[r²SCAN+rVV10 shifted to the HSE06 gap] C6H8N6 (#15): index of refraction at 589 nm for light polarized 19° from the c-axis = 1.53, real part of the refractive index for E ∥ b at 589 nm = 1.87, n (λ = 589 nm, E at 21° to a) = 2.04
[DFT (r2SCAN)] Ca2AlTiSi2O9F (P1): wavenumber ν̃ of the most intense IR line = 823 1/cm, IR intensity of the most intense mode = 1835 km/mol, infrared intensity sum = 13877 km/mol, highest infrared-active longitudinal optical mode frequency = 1029 1/cm
[DFT (r2SCAN)] NiCu2Zn6 (#164): Ni–Zn nearest-neighbor distance = 2.46 Å, Cu–Zn nearest-neighbor distance = 2.48 Å, first-neighbor distance r(Zn–Zn) = 2.53 Å
[hybrid DFT (HSE06)] rutile SnO2 (#136), V_Sn defect (remark: the host may rearrange around v_Sn(-1); v_Sn can rearrange into a lower defect): metastable (1−/2−) thermodynamic transition level above the valence band edge = 2.32 eV, metastable (1−/2−) thermodynamic transition level below the conduction band edge = 0.52 eV
[r²SCAN+rVV10] BaTm2Te4 (Pnma) (remark: 4f levels left out): calculated min. direct gap = 1.03 eV, calculated fundamental gap including spin–orbit effects = 0.79 eV, calculated direct gap E_g,dir with spin-orbit coupling included = 0.79 eV
[DFT (PBEsol)] ScFeO3 (#38), keeping the TiFeO3 lattice: ⟨d_NN⟩ = 1.899 Å, ⟨d_NN⟩ (Sc site, 6-fold coordination) = 2.060 Å
[DFT (r2SCAN)] CuPt-ordered In0.5Ga0.5P (#160): centroid of the In-projected phonon DOS = 129 1/cm, centroid of the Ga-projected phonon DOS = 166 1/cm, centroid of the P-projected phonon DOS = 303 1/cm
[DFT (r2SCAN)] Ba2In7Si (P-4m2): density of electronic states at ε_F = 0.24 per eV per atom
[DFT (r2SCAN)] La2Cu4ZnSn (#164): real permittivity ε′ at 633 nm = -4.7, dielectric loss factor ε″ at 633 nm wavelength = 16
[DFT (r2SCAN)] PrAl2Si2 (#164): spectral width of the hyperbolic regime = 0.52 eV, average interband ε₂ between 800 and 2500 nm = 16
[DFT (LDA)] antiperovskite Rb3AuO (Pm-3m): formation energy from the elements = -0.7 eV atom⁻¹
[DFT (r2SCAN)] GaTaO4 (#12), T = 600 K: frequency ω at which the normalized cumulative κ_L reaches 50% = 55 1/cm, frequency ω at which the normalized cumulative κ_L reaches 90% = 255 1/cm